Computed values

Within DFT-r2SCAN, CuHg2Ga [I4/mcm] is found to have a ρ$_{calc}$ of 11.16 g cm⁻³, a decomposition energy ΔE$_d$ (compound minus competing phases) of 124 meV per atom, a cohesion energy of 1.85 eV atom⁻¹ and a density of states at the Fermi energy of 0.36 per eV per atom.

MgCa$_3$Se$_4$ [Pm-3m] was studied in r2SCAN+rVV10, where its ρ$_{calc}$ equals 3.89 g cm⁻³, its decomposition energy ΔE$_d$ (compound minus competing phases) equals 46 meV per atom and its cohesion energy equals 4.48 eV atom⁻¹.

amorphous As16Te84 was studied in a learned potential, where its volumetric mass density equals 5.723 g cm⁻³, its total atomic number density equals 28.923 atoms/nm³ and its mean coordination number ⟨r⟩ equals 2.575.

amorphous Si$_{0.3333}$O$_{0.6667}$ was studied in r2SCAN+rVV10 (remark: a learned potential made the glass), where its density d equals 2.24 g cm⁻³.

Within DFT-r2SCAN, triiron aluminide [Pm-3n] is found to have a ρ$_{calc}$ of 6.57 g cm⁻³. As measured, Fe3Al (Fm-3m) has a density of 6.7 g/cm³.

Within DFT-r2SCAN, La2InGa2 [P4/mbm] is found to have a ρ$_{calc}$ of 6.66 g cm⁻³, a decomposition energy ΔE$_d$ (compound minus competing phases) of 42 meV per atom, a cohesion energy of 3.90 eV atom⁻¹ and a density of states at the Fermi energy of 0.70 per eV per atom.

Within DFT-r2SCAN, Cu$_3$GdO$_3$ [P6$_3$/mmc] is found to have a ρ$_{calc}$ of 6.58 g cm⁻³, a decomposition energy ΔE$_d$ (compound minus competing phases) of 316 meV per atom, a cohesion energy of 4.80 eV atom⁻¹ and a density of states at the Fermi energy of 0.31 per eV per atom.

Within r2SCAN+rVV10, amorphous Si60Bi25Hf15 oxide (remark: a learned potential made the glass) is found to have a density d of 4.91 g cm⁻³.

Within r2SCAN+rVV10, SnAl$_2$NaP$_3$ [R3m] is found to have a ρ$_{calc}$ of 3.03 g cm⁻³, a decomposition energy ΔE$_d$ (compound minus competing phases) of 20 meV per atom and a cohesion energy of 3.81 eV atom⁻¹.

Within r2SCAN+rVV10, anti-bixbyite triberyllium dinitride is found to have a ρ$_{calc}$ of 2.75 g cm⁻³, a decomposition energy ΔE$_d$ (compound minus competing phases) of -1242 meV per atom and a cohesion energy of 5.51 eV atom⁻¹. Measurements on Be3N2 (Ia-3) find a density of 2.71 g/cm³ (α, cubic, theoretical).

Within r2SCAN+rVV10, Ta$_2$Ag$_2$Se$_5$ [P2$_1$/c] is found to have a ρ$_{calc}$ of 7.98 g cm⁻³, a decomposition energy ΔE$_d$ (compound minus competing phases) of 41 meV per atom, a cohesion energy of 4.68 eV atom⁻¹ and a density of states at the Fermi energy of 0.33 per eV per atom.

Within DFT-r2SCAN, Sn$_4$Ru$_4$GdSb$_2$ [I-42m] is found to have a ρ$_{calc}$ of 9.19 g cm⁻³, a decomposition energy ΔE$_d$ (compound minus competing phases) of -4 meV per atom, a cohesion energy of 4.68 eV atom⁻¹ and a density of states at the Fermi energy of 0.31 per eV per atom.

amorphous Sb$_{27}$Se$_{35}$Te$_{38}$ was studied in r2SCAN+rVV10 (remark: a learned potential made the glass), where its volumetric mass density equals 5.545 g cm⁻³, its Young's modulus equals 21.705 GPa, its mean coordination equals 2.470, its mean bond distance equals 2.738 Å and its formation energy E$_f$ equals -0.059 eV atom⁻¹.

RhLiF$_4$ [Cmmm] was studied in r2SCAN+D3(BJ), where its ρ$_{calc}$ equals 4.696 g cm⁻³, its average nearest-neighbour interatomic distance equals 1.975 Å, its lattice parameter a equals 6.428 Å, its unit cell dimension b equals 6.704 Å, its cell parameter along the c axis equals 3.049 Å and its mean distance d$_{avg}$ of the 6 nearest atoms from the Li site equals 2.004 Å.

TiVB2C [R3m] was studied in DFT-r2SCAN, where its ρ$_{calc}$ equals 5.07 g cm⁻³, its decomposition energy ΔE$_d$ (compound minus competing phases) equals 57 meV per atom, its cohesion energy equals 6.73 eV atom⁻¹ and its density of states at the Fermi energy equals 0.28 per eV per atom.

AuPdO$_2$ [C2/m] was studied in r2SCAN+rVV10, where its ρ$_{calc}$ equals 10.19 g cm⁻³, its decomposition energy ΔE$_d$ (compound minus competing phases) equals 52 meV per atom, its cohesion energy equals 3.81 eV atom⁻¹ and its density of states at the Fermi energy equals 0.09 per eV per atom.

Within DFT-r2SCAN, UIrGe [Pnma] is found to have a ρ$_{calc}$ of 14.63 g cm⁻³, a decomposition energy ΔE$_d$ (compound minus competing phases) of -104 meV per atom, a cohesion energy of 6.25 eV atom⁻¹ and a density of states at the Fermi energy of 0.49 per eV per atom.

Nb$_3$SiP$_6$O$_{24}$ [R3] was studied in DFT-r2SCAN, where its ρ$_{calc}$ equals 3.17 g cm⁻³.

Within DFT-r2SCAN, Ni$_7$Gd$_3$B$_2$ [P6$_3$/mmc] is found to have a ρ$_{calc}$ of 9.44 g cm⁻³, a decomposition energy ΔE$_d$ (compound minus competing phases) of -14 meV per atom, a cohesion energy of 5.19 eV atom⁻¹ and a density of states at the Fermi energy of 0.42 per eV per atom.

amorphous Co49B28Fe17Ga6 was studied in DFT-r2SCAN (remark: a learned potential made the glass), where its volumetric mass density equals 7.843 g cm⁻³, its mean coordination equals 11.91, its mean bond distance equals 2.390 Å and its formation energy E$_f$ equals -0.029 eV atom⁻¹.

CaCu$_2$GeTe$_4$ [I-42m] was studied in DFT-r2SCAN, where its ρ$_{calc}$ equals 5.124 g cm⁻³, its average nearest-neighbour interatomic distance equals 2.674 Å, its lattice parameter a equals 6.527 Å, its cell parameter along the c axis equals 11.41 Å and its mean distance d$_{avg}$ of the 4 nearest atoms from the Ca site equals 3.060 Å.

amorphous Bi$_2$O$_3$-TiO$_2$ (33.3 mol% Bi$_2$O$_3$, balance TiO$_2$) was studied in r2SCAN+rVV10 (remark: a learned potential made the glass), where its density d equals 6.71 g cm⁻³.

amorphous Nb$_2$O$_5$-Bi$_2$O$_3$-TiO$_2$ (30 mol% Bi$_2$O$_3$ and 18.2 mol% TiO$_2$, balance Nb$_2$O$_5$) was studied in r2SCAN+rVV10 (remark: a learned potential made the glass), where its volumetric mass density equals 5.825 g cm⁻³, its Young's modulus equals 59.698 GPa, its cation coordination number (mean) equals 5.694, its mean bond distance equals 2.085 Å and its formation energy E$_f$ equals -2.507 eV atom⁻¹.

amorphous Co$_{63}$Cr$_{20}$Zr$_{17}$ was studied in DFT-r2SCAN (remark: a learned potential made the glass), where its volumetric mass density equals 7.910 g cm⁻³ and its formation energy E$_f$ equals 0.113 eV atom⁻¹.